r²SCAN+rVV10 predicts that Sr2CaBiN (strontium calcium bismuth nitride) [No. 123] (at T = 600 K) has a median free path (heat carriers) of 2.7 nm, a median speed (heat carriers) of 2.1 km/s and a median lifetime (heat carriers) of 2.1 ps. r2SCAN predicts that CaTiTeO6 [No. 163] (at T = 300 K) has a median free path (heat carriers) of 29 nm, a median speed (heat carriers) of 3.2 km/s and a median lifetime (heat carriers) of 9.9 ps. r2SCAN predicts that SrMg2F6 [P-31m] (at 600 K) has a median free path (heat carriers) of 8.2 nm, a median speed (heat carriers) of 3.1 km/s and a median lifetime (heat carriers) of 2.5 ps. r2SCAN gives TaMnFeSn intermetallic [No. 216] (at T = 600 K) a median free path (heat carriers) of 19 nm, a median speed (heat carriers) of 2.4 km/s and a median lifetime (heat carriers) of 7.9 ps. r2SCAN gives MoPt2-type VNi2 (at T = 600 K) a median free path (heat carriers) of 8.8 nm, a median speed (heat carriers) of 2.8 km/s and a median lifetime (heat carriers) of 3.2 ps. r²SCAN+U gives CoSn2O5 [Cmcm] (at 300 K) a median free path (heat carriers) of 56 nm, a median speed (heat carriers) of 3.0 km/s and a median lifetime (heat carriers) of 14 ps. r²SCAN+U+rVV10 gives NiCo5O12 (nickel cobalt oxide) [No. 2] (at T = 300 K) a median free path (heat carriers) of 110 nm, a median speed (heat carriers) of 5.2 km/s and a median lifetime (heat carriers) of 19 ps. r²SCAN+rVV10 gives CaCuMnTe3 [P21/m] (at 300 K) a median free path (heat carriers) of 13 nm, a median speed (heat carriers) of 1.6 km/s and a median lifetime (heat carriers) of 7.9 ps. r²SCAN+rVV10 gives AsI3 [R-3] (at 300 K) a median free path (heat carriers) of 7.9 nm, a median speed (heat carriers) of 1.2 km/s and a median lifetime (heat carriers) of 6.8 ps. r2SCAN gives Co2FeGa [Fm-3m] (at 300 K) a median free path (heat carriers) of 29 nm, a median speed (heat carriers) of 2.6 km/s and a median lifetime (heat carriers) of 11 ps. r2SCAN predicts that hexagonal FeGe [P6/mmm] (at 300 K) has a median free path (heat carriers) of 16 nm, a median speed (heat carriers) of 2.7 km/s and a median lifetime (heat carriers) of 6.1 ps. r2SCAN gives BaCr4S7 (barium chromium sulfide) [No. 14] (at T = 300 K) a median free path (heat carriers) of 6.3 nm, a median speed (heat carriers) of 1.9 km/s and a median lifetime (heat carriers) of 3.7 ps.